Simulation summary

Sr3CaSn4O12 (Pm) by HSE06 -> unit cell volume 259.8 Å³, number of atoms in the cell 20, volume per atom 12.99 Å³
B2 CoHf by PBEsol (remark: not the ground state) -> unit cell volume 30.10 Å³, number of atoms in the cell 2